Calculated properties

Task: estimate the r2SCAN result for LaMg₁₁Al (C2/m).
Answer: formation energy -0.1 eV atom⁻¹

Q: What does r2SCAN give for Ti₂AuGa₂ (P4/mbm)?
A: The formation energy is -0.5 eV atom⁻¹.

Q: What does r2SCAN give for K₂BaIrO₅ (Immm)?
A: The formation energy is -1.7 eV atom⁻¹.

Q: What does r2SCAN give for Ca2Zr5N8 (C2/m)?
A: The formation energy is -1.8 eV atom⁻¹.

Q: What does LDA give for TiSn₂ (I4/mmm) (remark: doubtful: it includes the strain energy of another functional's geometry)?
A: The formation energy is -0.2 eV atom⁻¹.

Q: What does r2SCAN give for Sr₄AgZn₂ (I4/mmm)?
A: The formation energy is -0.1 eV atom⁻¹.

Task: estimate the LDA result for HfTaGa (P4/nmm).
Answer: formation energy -0.4 eV atom⁻¹

Task: estimate the PBEsol result for W₂NbC₂Si (Amm2).
Answer: formation energy -0.1 eV atom⁻¹

Task: estimate the r2SCAN result for Na2Ca2Ta3O10 (I4/mmm).
Answer: formation energy -3.0 eV atom⁻¹

Task: estimate the PBEsol result for Sc₆SeS₄ (C2/m).
Answer: formation energy -1.8 eV atom⁻¹

Task: estimate the r2SCAN result for La₂Rh₅Zn₁₂ (R3̄m).
Answer: formation energy -0.4 eV atom⁻¹

Task: estimate the r2SCAN result for Ti₄RhPd (P4/mmm).
Answer: formation energy -0.6 eV atom⁻¹

Task: estimate the MACE-MPA-0 (machine-learned potential) result for CsK₄ClI₄ (Immm).
Answer: formation energy -1.7 eV atom⁻¹

Task: estimate the r2SCAN result for Sr₃Au₃Al (C2/m).
Answer: formation energy -0.7 eV atom⁻¹

Q: What does r2SCAN give for SnPb3S3Se (Pmmm)?
A: The formation energy is -0.6 eV atom⁻¹.

Q: What does r2SCAN+rVV10 give for CaGa(HAsO₄)(AsO₄)·2H₂O (P2₁)?
A: The formation energy is -1.6 eV atom⁻¹.

Task: estimate the r2SCAN result for MnSi₂ (P4/mmm).
Answer: formation energy -0.2 eV atom⁻¹

Q: What does r2SCAN give for V2Pd9In (P4/mmm)?
A: The formation energy is -0.4 eV atom⁻¹.

Q: What does r2SCAN give for Ba₄GaTaO₈ (Cmmm)?
A: The formation energy is -3.0 eV atom⁻¹.

Task: estimate the r2SCAN result for Ag₄(SeO₄)I₂ (Pna2₁).
Answer: formation energy -0.5 eV atom⁻¹

Task: estimate the r2SCAN+rVV10 result for Ga₃Se₄ (Pnma).
Answer: formation energy -0.7 eV atom⁻¹

Task: estimate the r2SCAN result for HfVFeC (P4mm).
Answer: formation energy -0.5 eV atom⁻¹

Q: What does r2SCAN give for LaRuZnGa₂ (P4/mmm)?
A: The formation energy is -0.5 eV atom⁻¹.

Task: estimate the RPA@r2SCAN result for CO₂ (P4₂/mnm).
Answer: formation energy -1.4 eV atom⁻¹

Task: estimate the RPA@r2SCAN result for LiNbPt₂ (P4/mmm).
Answer: formation energy -0.6 eV atom⁻¹

Q: What does LDA give for TaRuCoAl (Pmmm)?
A: The formation energy is -0.5 eV atom⁻¹.

Q: What does PBEsol give for Mn₂Fe₅Al (I4/mmm)?
A: The formation energy is -0.1 eV atom⁻¹.

Q: What does r2SCAN give for RuFe₂AlC (P4/mmm) (remark: doubtful)?
A: The formation energy is -0.1 eV atom⁻¹.

Q: What does PET-OMAD-S (machine-learned potential) give for Sr₂AgMg (Amm2)?
A: The formation energy is -0.1 eV atom⁻¹.

Q: What does r2SCAN give for La3Ga3Al2SnO14 (P321)?
A: The formation energy is -2.9 eV atom⁻¹.

Q: What does r2SCAN give for Ti5Ge4 (Pnma)?
A: The formation energy is -0.7 eV atom⁻¹.

Task: estimate the LDA result for MgHg₅Se₆ (R32).
Answer: formation energy -0.3 eV atom⁻¹